Calculated properties

trigonal Ba3Sc2TaO9 (P-3m1), neutral antisite scandium on the barium sublattice (site 1 of 2), 30-atom supercell, referenced to the pure elements
functional: r2SCAN+SOC
remark: doubtful: it includes the strain energy of another functional's geometry
defect formation energy: -1.9 eV